At the r2SCAN level, Fe₂Zr₅ (C2/c) shows an average local spin moment of iron inside atom-centered spheres of 0.93 μ_B.
At the r2SCAN level, Co₂HfY₂ (Immm) shows an average local spin moment of cobalt inside atom-centered spheres of 0.79 μ_B.
According to r2SCAN, FeIn₂Zr₆ (P6̄2m) has an average local spin moment of iron inside atom-centered spheres of 1.63 μ_B.